Mg3ZnO2S2 (space group C2)
functional: r²SCAN
calculated direct band gap: 2.928 eV

BaLuAgSe3 (space group #63)
functional: DD-RSH-CAM
calculated direct band gap: 2.874 eV